{"compound": "silver nickel fluoride (Ag3NiF6)", "space_group": "P2_1/c, monoclinic", "method": "hybrid DFT (HSE06)", "wavenumber of the most intense infrared band (HSE06) [cm⁻¹]": 400, "HSE06 integrated intensity of the strongest infrared band [km/mol per formula unit]": 241, "total IR intensity per unit volume (HSE06) [km/mol per Å³]": 15.03, "strongest IR line intensity normalized to the sum of all IR intensities, calculated with HSE06 [%]": 12, "HSE06 maximum zone-center phonon frequency without the non-analytical term correction [cm⁻¹]": 463}